Computed values

| Compound | Symmetry | Case | Functional | Remark | Result |
|---|---|---|---|---|---|
| Mg₂IrCu | P4/mmm, no. 123 | - | r2SCAN | - | E above hull 55 meV per atom; E_coh 3.85 eV atom⁻¹; density of states at the Fermi energy 0.30 per eV per atom; band value of the electronic specific heat coefficient 2.80 mJ/(mol K²); theoretical density 8.48 g/cm³; formation energy with SOC -0.223 eV atom⁻¹ |
| ZrTa₂C₂ | R3̄m, no. 166 | - | a learned potential, harmonic, at constant volume, without any electrons' part, on a structure that the potential relaxed and DFT didn't | - | lattice specific heat C_v at 298 K (harmonic phonons, ML potential) 95.0 J/(mol K) |
| Y₃NiPt₂Pb₃ | P6̄2m, no. 189 | - | r2SCAN | - | E above hull 0.0 meV per atom; E_coh 4.94 eV atom⁻¹; density of states at the Fermi energy 0.42 per eV per atom; band value of the electronic specific heat coefficient 8.82 mJ/(mol K²); theoretical density 11.25 g/cm³; formation energy with SOC -0.838 eV atom⁻¹ |
| Co₆AgRu₂Al₆ | Fmmm, no. 69 | - | PBEsol+DMFT | - | Sommerfeld coefficient 134.82 mJ/(mol K²) |
| Fe₂PtB₂ | P4/mbm, no. 127 | lattice fixed to that of Fe₂NiB₂ | PBEsol+DMFT | - | Sommerfeld coefficient 20.155 mJ/(mol K²) |
| La₂PdS₃ | C2/c, no. 15 | - | r2SCAN+rVV10 | - | vibrational entropy at 50 K 32.4 J/(mol K); vibrational entropy at 100 K 82.2 J/(mol K); vibrational entropy at 200 K 161.4 J/(mol K); vibrational entropy at 298 K 215.4 J/(mol K); vibrational entropy at 600 K 316.2 J/(mol K); vibrational entropy at 1000 K 391.8 J/(mol K) |
| Heusler Fe₂VAl | - | - | r2SCAN | - | vibrational entropy at 50 K 1.2 J/(mol K); vibrational entropy at 100 K 12.0 J/(mol K); vibrational entropy at 200 K 47.6 J/(mol K); vibrational entropy at 298 K 78.8 J/(mol K); vibrational entropy at 600 K 142.4 J/(mol K); vibrational entropy at 1000 K 192.0 J/(mol K) |
| RbZn(HSeO₃)₂Cl | P2/c, no. 13 | - | r2SCAN | - | isochoric heat capacity C_V at T = 50 K 72 J/(mol K); isochoric heat capacity C_V at T = 100 K 130 J/(mol K); isochoric heat capacity C_V at T = 200 K 194 J/(mol K); isochoric heat capacity C_V at T = 298 K 230 J/(mol K); isochoric heat capacity C_V at T = 600 K 278 J/(mol K); isochoric heat capacity C_V at T = 1000 K 299 J/(mol K) |
| Hf2ZrCu6 | P6/mmm | - | r2SCAN | - | E above hull 39 meV per atom; E_coh 4.79 eV atom⁻¹; density of states at the Fermi energy 0.40 per eV per atom; band value of the electronic specific heat coefficient 8.46 mJ/(mol K²); theoretical density 10.28 g/cm³; formation energy with SOC -0.144 eV atom⁻¹ |
| Mo₂Fe | I4/mcm, no. 140 | - | r2SCAN | - | E above hull 265 meV per atom; E_coh 5.04 eV atom⁻¹; density of states at the Fermi energy 1.08 per eV per atom; band value of the electronic specific heat coefficient 7.65 mJ/(mol K²); theoretical density 9.72 g/cm³ |
| CuAgGa₂O₄ | P2/m, no. 10 | - | PET-OMAD-S (machine-learned potential) | - | linear CTE α_avg (300 K) 7.908 10⁻⁶/K; macroscopic Grüneisen parameter at 300 K 1.216; heat capacity C_p at 300 K 160.08 J/(mol K); entropy at 298.15 K 182.56 J/(mol K) |
| Pd₃PtAs₂ | Cmc2₁, no. 36 | - | r2SCAN | - | E above hull 37 meV per atom; E_coh 4.31 eV atom⁻¹; density of states at the Fermi energy 0.31 per eV per atom; band value of the electronic specific heat coefficient 4.44 mJ/(mol K²); theoretical density 11.54 g/cm³; formation energy with SOC -0.347 eV atom⁻¹ |
| BaLu2O4 | Fd-3m | - | r2SCAN | - | isochoric heat capacity C_V at T = 50 K 35.0 J/(mol K); isochoric heat capacity C_V at T = 100 K 74.2 J/(mol K); isochoric heat capacity C_V at T = 200 K 124.6 J/(mol K); isochoric heat capacity C_V at T = 298 K 147.0 J/(mol K); isochoric heat capacity C_V at T = 600 K 166.6 J/(mol K); isochoric heat capacity C_V at T = 1000 K 171.5 J/(mol K) |
| Ba₂Mn₂FeCoP₄ | C222, no. 21 | 9 GPa | PBEsol+DMFT | - | Sommerfeld coefficient 20.63 mJ/(mol K²) |
| Hf₂Ti₂Al₃ | P6/mmm, no. 191 | - | r2SCAN | - | E above hull 0.0 meV per atom; E_coh 5.15 eV atom⁻¹; density of states at the Fermi energy 0.43 per eV per atom; band value of the electronic specific heat coefficient 7.07 mJ/(mol K²); theoretical density 7.21 g/cm³; formation energy with SOC -0.457 eV atom⁻¹ |
| YPdP | P6₃/mmc, no. 194 | - | r2SCAN | - | E above hull 6 meV per atom; E_coh 5.25 eV atom⁻¹; density of states at the Fermi energy 0.33 per eV per atom; band value of the electronic specific heat coefficient 2.34 mJ/(mol K²); theoretical density 6.66 g/cm³ |
| Hf₄ZrTi₃ | Pmm2, no. 25 | - | r2SCAN | - | E above hull 49 meV per atom; E_coh 5.62 eV atom⁻¹; density of states at the Fermi energy 0.94 per eV per atom; band value of the electronic specific heat coefficient 17.76 mJ/(mol K²); theoretical density 9.58 g/cm³; formation energy with SOC 0.028 eV atom⁻¹ |
| PtPd | P6̄m2, no. 187 | - | PBEsol | - | lowest zone-center optical phonon frequency (negative if imaginary) 52.71 cm-1; linear CTE α_avg (300 K) 9.615 10⁻⁶/K; basal-plane linear expansion coefficient α_⊥ at 300 K 9.745 10⁻⁶/K; c-axis coefficient of thermal expansion (CTE) at 300 K 9.356 10⁻⁶/K; macroscopic Grüneisen parameter at 300 K 2.486; heat capacity C_p at 300 K 51.74 J/(mol K) |
| Cu6Sn5 | - | - | r2SCAN | - | (V_compound − V_elements)/V_elements -5.93 %; formation energy -40.8 kJ/mol; E(compound) − E(competing phases) 9.1 kJ/mol; elastic modulus 119 GPa; volume modulus of elasticity 94 GPa; rigidity modulus 46 GPa |
| A15 Cr₃Pt | Pm3̄n, no. 223 | - | PBEsol | - | lowest zone-center optical phonon frequency (negative if imaginary) 86.94 cm-1; linear CTE α_avg (300 K) 7.725 10⁻⁶/K; macroscopic Grüneisen parameter at 300 K 2.034; heat capacity C_p at 300 K 97.24 J/(mol K); entropy at 298.15 K 120.28 J/(mol K) |
| LaSmRh₄Si₄ | Cmmm, no. 65 | under biaxial strain of -0.5% in the (010) plane | PBEsol+DMFT | - | Sommerfeld coefficient 13.77 mJ/(mol K²) |
| VPt₂ | Cmcm, no. 63 | - | PBEsol+DMFT | - | Sommerfeld coefficient 8.814 mJ/(mol K²) |
| Rb2CuTaSe4 | Fddd | - | r2SCAN+rVV10 | - | isochoric heat capacity C_V at T = 50 K 99.2 J/(mol K); isochoric heat capacity C_V at T = 100 K 151.2 J/(mol K); isochoric heat capacity C_V at T = 200 K 183.2 J/(mol K); isochoric heat capacity C_V at T = 298 K 191.2 J/(mol K); isochoric heat capacity C_V at T = 600 K 197.6 J/(mol K); isochoric heat capacity C_V at T = 1000 K 198.4 J/(mol K) |
| Bi₂SiO₅ | Cmc2₁, no. 36 | - | r2SCAN+rVV10, harmonic, at constant volume | - | harmonic heat capacity C_V at 298 K (r2SCAN) 150.4 J/(mol K) |
| Zr₄MoC₄ | I4/m, no. 87 | - | PBEsol+DMFT at 600 K with a fixed double counting | - | magnetic-ion PDOS normalized to the total DOS at the poorer DMFT gap edge (0 when the gap is absent or determined by a wide band) 0.00 %; electronic heat capacity coefficient by DMFT 9.72 mJ/(mol K²) |
| delafossite AgInO2 | R-3m | - | r2SCAN | - | isochoric heat capacity C_V at T = 50 K 23.6 J/(mol K); isochoric heat capacity C_V at T = 100 K 42.0 J/(mol K); isochoric heat capacity C_V at T = 200 K 68.8 J/(mol K); isochoric heat capacity C_V at T = 298 K 82.0 J/(mol K); isochoric heat capacity C_V at T = 600 K 94.4 J/(mol K); isochoric heat capacity C_V at T = 1000 K 98.0 J/(mol K) |
| Gd₃FeIn | Pm3̄m, no. 221 | - | PBEsol+DMFT | - | Sommerfeld coefficient 16.135 mJ/(mol K²) |
| ZrCoGe | P6̄2m, no. 189 | double counting: fixed, bands: pbesol, kelvin: 600 | PBEsol+DMFT at 600 K with a fixed double counting | - | magnetic-ion PDOS normalized to the total DOS at the poorer DMFT gap edge (0 when the gap is absent or determined by a wide band) 0.00 %; electronic heat capacity coefficient by DMFT 11.7 mJ/(mol K²) |
| a-Hf-La-O-N (cation ratio Hf:La = 74:26, N/(N+O) = 0.27) | - | - | r2SCAN+rVV10 | a learned potential made the glass | vibrational entropy at 300 K 2.69 k_B per atom; zero point energy E_ZP 62.7 meV per atom |
| SrAuGa₃ | Cmcm, no. 63 | - | r2SCAN | - | E above hull 0.0 meV per atom; E_coh 3.34 eV atom⁻¹; density of states at the Fermi energy 0.32 per eV per atom; band value of the electronic specific heat coefficient 3.80 mJ/(mol K²); theoretical density 7.79 g/cm³; formation energy with SOC -0.605 eV atom⁻¹ |
| Pd₃TlH | Pm3̄m, no. 221 | - | r2SCAN | - | C_el 0.5 J/(mol K) |
| Mo₅CrGa₂ | P4̄m2, no. 115 | - | r2SCAN | - | E above hull 59 meV per atom; E_coh 4.77 eV atom⁻¹; density of states at the Fermi energy 0.45 per eV per atom; band value of the electronic specific heat coefficient 8.56 mJ/(mol K²); theoretical density 9.48 g/cm³ |